First-principles data

Crystal & Symmetry & Case & Theory & Remark & Result \\
\hline
Be(OH)2 & P212121 & - & r2SCAN & - & pressure dependence ∂ν$_{i}$/∂P of the highest-frequency vibration -18.8 cm-1/GPa; Grüneisen parameter of the highest-frequency mode -0.29; lowest mode Grüneisen parameter γ$_{i}$, excluding modes below 50 cm-1 -0.44; bulk modulus of elasticity 56 GPa \\
BaSi(BO3)2 & R-3 & - & r2SCAN & - & rms atomic displacement of barium per Cartesian direction at 0 K 0.037 Å; rms atomic displacement of silicon per Cartesian direction at 0 K 0.041 Å; rms atomic displacement of boron per Cartesian direction at 0 K 0.050 Å; rms atomic displacement of oxygen per Cartesian direction at 0 K 0.055 Å \\
triclinic Sr$_{5}$W$_{2}$N$_{7}$ & P$\bar{1}$ & - & HSE06 & - & calculated band gap 2.1 eV \\
Y2GeS & I41/amd & - & r2SCAN & - & main component V$_{zz}$ of the EFG tensor at S 0.59 ×10²¹ V/m²; electric field gradient asymmetry η at the sulfur nucleus 0.00; absolute value of eQV_zz/h at the sulfur nucleus 0.986 MHz; highest zero-field quadrupole resonance frequency of the S nuclei 0.493 MHz \\
monoclinic PbVI$_{4}$ & C2/m & - & HSE06 & - & calculated band gap 2.9 eV \\
trigonal BaCa$_{2}$ & P$\bar{3}$m1 & - & r2SCAN & - & root-mean-square band velocity at E$_{F}$ 3.25 10⁵ m/s; plasma frequency ω$_{p}$ along a 2.37 eV; plasma frequency ω$_{p}$ along b 2.37 eV; unscreened plasma frequency along c 2.41 eV \\
orthorhombic VMnGe & Pnma & - & r2SCAN & - & C$_{44}$ 86.5 GPa; C$_{55}$ 64.7 GPa; C$_{66}$ 116 GPa \\
orthorhombic CaNi$_{5}$Si$_{3}$ & Cmcm & - & r2SCAN & - & nearest-neighbour Ni–Si distance 2.20 Å; nearest-neighbour Ca–Si distance 3.08 Å \\
monoclinic Zr$_{2}$Cu$_{2}$Ga$_{3}$ & P2$_{1}$/m & neutral missing gallium atom (VGa) (3-fold site), 28-atom cell & HSE06 & - & density of states N(E) averaged over approximately E$_{F}$ ± 0.4 eV 0.360 states/eV per atom \\
trigonal KIrZnH$_{6}$ & P312 & - & r2SCAN & - & absolute value of eQV_zz/h at the zinc nucleus 33.2 MHz; highest zero-field quadrupole resonance frequency of the Zn nuclei 9.95 MHz; main component V$_{zz}$ of the EFG tensor at H 1.29 ×10²¹ V/m²; electric field gradient asymmetry η at the hydrogen nucleus 0.28; absolute value of eQV_zz/h at the hydrogen nucleus 0.089 MHz; highest zero-field quadrupole resonance frequency of the H nuclei 0.073 MHz \\
orthorhombic YPd$_{5}$Ge$_{2}$ & Immm & - & r2SCAN & - & rigidity modulus 45.8 GPa; E 124 GPa; Poisson's coefficient ν 0.36; theoretical density 9.34 g/cm³; inverse volume compressibility 142 GPa; universal anisotropy 0.50 \\
cubic BaLaAl$_{2}$O$_{6}$ & Fm$\bar{3}$m & scandium replacing lanthanum (ScLa), 1 in 4 & r2SCAN & - & density of states N(E) averaged over approximately E$_{F}$ ± 0.4 eV 0.619 states/eV per atom \\
tetragonal Cr$_{2}$RhCu & P4/mmm & - & PET-OMat-S (machine-learned potential) & - & bulk modulus K 224 GPa \\
KNa2P & Pmmn & (010) surface, 16.0 Å film & PBEsol+D3(BJ)-ATM & - & surface energy 0.6 J/m² \\
orthorhombic MnScInSe$_{3}$ & Cmcm & - & r²SCAN+rVV10 & - & E$_{f}$ -1.2 eV per atom \\
YIn2AlN4 & Pm & - & PET-OMAD-S (machine-learned potential) & without LO-TO splitting & highest optical phonon frequency at Γ 681 cm^-1 \\